First-principles data

Within r2SCAN+rVV10 with HSE06 band edges, a vacant Bi site in rhombohedral BiSiSe$_{3}$ (R-3) (growth conditions giving the lowest defect formation energy) (remark: further charges may be stable) is found to have a formation energy with Fermi level in mid gap of 0.73 eV.
Within r2SCAN with HSE06 band edges, a P dopant on a S site in orthorhombic IrSbS (Pbca) (growth conditions giving the lowest defect formation energy) is found to have a formation energy with Fermi level in mid gap of 0.77 eV.
Within r2SCAN+rVV10 with HSE06 band edges, a Li dopant on a Cd site in rhombohedral CdAlSbTe (R3m) (growth conditions giving the lowest defect formation energy) is found to have a formation energy with Fermi level in mid gap of 0.27 eV.
A Mg dopant on an In site in orthorhombic ordered InAs$_{0.75}$P$_{0.25}$ (Pmm2) (1b (0 0.5 0.02), allowed μ$_{i}$ giving the lowest defect E$_{form}$) was studied in r2SCAN+rVV10 with HSE06 band edges, where its formation energy with Fermi level in mid gap equals 0.63 eV.